Calculated properties

crystal  space group  theory  remark  result
monoclinic Sb2SiSe7  No. 4  r2SCAN+rVV10  -  unit cell volume 2297 Å³; number of formula units Z 8
cubic CoPd7  No. 225  r2SCAN meta-GGA  -  unit cell volume 468.6 Å³; number of atoms in the cell 32; volume per atom 14.65 Å³
SiGe  Imm2  DFT-LDA  -  unit cell volume 247.2 Å³; number of formula units Z 6
monoclinic MnFeNi10  No. 12  r2SCAN+rVV10  -  unit cell volume 257.4 Å³; number of formula units Z 2; volume per atom 10.72 Å³
monoclinic Cu2Co2Al7  No. 12  r2SCAN meta-GGA  -  unit cell volume (Z = 2) 291.6 Å³
LiSr3SbO6  R-3c  DFT (PBE)  -  unit cell volume (hexagonal axes, Z = 6) 956.6 Å³
tetragonal SrBiI  No. 129  r2SCAN+rVV10  -  unit cell volume 210.4 Å³; number of formula units Z 2; volume per atom 35.07 Å³
H-LiTa3O8  No. 51  r2SCAN meta-GGA  -  unit cell volume 589.9 Å³; number of atoms in the cell 48; volume per atom 12.29 Å³
monoclinic CoFe4Ni3  No. 5  DFT (PBEsol)  -  unit cell volume (Z = 2) 173.0 Å³
MgHgSi2P4  I-4  r2SCAN meta-GGA  -  unit cell volume (16 atoms) 335.8 Å³
tetragonal ThCuAsO  No. 129  r2SCAN meta-GGA  -  unit cell volume (Z = 2) 133.0 Å³; volume per atom 16.63 Å³
tetragonal CFN  No. 107  PET-MAD-S 1.6+D3(BJ) (machine-learned potential)  -  unit cell volume (Z = 2) 97.06 Å³
tetragonal BaAgP  No. 109  r2SCAN meta-GGA  -  unit cell volume 313.4 Å³; number of atoms in the cell 12
CaPbCu4O6  Pmm2  MACE-MPA-0 (machine-learned potential)  -  unit cell volume 164.3 Å³; number of formula units Z 1
trigonal HfTi2C3  No. 164  MACE-MPA-0 (machine-learned potential)  -  unit cell volume 66.19 Å³; number of atoms in the cell 6; volume per atom 11.03 Å³
monoclinic NaSbO3  No. 15  r2SCAN meta-GGA  -  unit cell volume 550.4 Å³; number of formula units Z 8
tetragonal In2Al2PAs3  No. 115  PET-OMat-S+D3(BJ) (machine-learned potential)  -  unit cell volume 198.3 Å³; number of formula units Z 1
CdPt5P  P4/mmm  HSEsol  -  unit cell volume 106.6 Å³; number of formula units Z 1; volume per atom 15.22 Å³
orthorhombic AgAsSe3  No. 29  r2SCAN+rVV10  -  unit cell volume 516.2 Å³; number of formula units Z 4
cubic perovskite SrCrO3  No. 221  r2SCAN meta-GGA  -  unit cell volume 55.35 Å³; number of formula units Z 1
monoclinic Zr3Se7  No. 12  r2SCAN+rVV10  -  unit cell volume (Z = 4) 1043 Å³
orthorhombic ordered Hf0.5Ti0.5O2  No. 47  SevenNet-0 (machine-learned potential)  -  unit cell volume (12 atoms) 140.8 Å³
tetragonal USn  No. 141  optB86b-vdW  -  unit cell volume 194.2 Å³; number of atoms in the cell 8
rhombohedral Lu2TeS  No. 166  r2SCAN meta-GGA  -  unit cell volume (hexagonal axes) 277.6 Å³; number of formula units Z 3
orthorhombic EuAg2Ga  No. 62  PBE+U  -  unit cell volume (16 atoms) 365.6 Å³
tetragonal BaO2  No. 139  HSE06 hybrid DFT  -  unit cell volume (6 atoms) 99.25 Å³
triclinic Mg3SnGe2Si2N8  No. 1  DFT (PBE)  -  unit cell volume 198.6 Å³; number of formula units Z 1
monoclinic RbNaO6  No. 12  MACE-MPA-0 (machine-learned potential)  doubtful: it relaxed to a cell whose proportions differ from the given one's by over 8%  unit cell volume 269.6 Å³; number of formula units Z 2
WNbS3Te  P3m1  PBE+D3(BJ)  doubtful  unit cell volume (Z = 1) 115.9 Å³
orthorhombic Sr2CoAuIn4  No. 38  HISS  -  unit cell volume (16 atoms) 392.8 Å³
orthorhombic Cu2GeSe3  No. 44  PET-OMat-S (machine-learned potential)  -  unit cell volume 267.8 Å³; number of formula units Z 2; volume per atom 22.31 Å³
In7PAs6  R3m  HISS  -  unit cell volume (hexagonal axes) 1154 Å³; number of formula units Z 3